## Tl2GeSe3 (P-1), +1.5% biaxial strain in the (001) plane, other dimensions held
WC results
theoretical smallest direct gap: 1.375 eV
measured: unstrained Tl2GeSe3 (triclinic, P-1): band gap = 1.7 eV

## rock-salt CdS (Fm-3m), +1% uniaxial strain along [110]
GW (G₀W₀@r2SCAN) results
theoretical smallest direct gap: 2.661 eV
measured: unstrained CdS (greenockite, P63mc): band gap = 2.4 eV

## TaInO4 (Cmmm), +4.5% biaxial strain in the (001) plane
AM05 results
theoretical smallest direct gap: 2.121 eV

## AlInPAs (Pmm2), +0.75% uniaxial strain along [001]
rMS-RPBEl results
theoretical smallest direct gap: 1.051 eV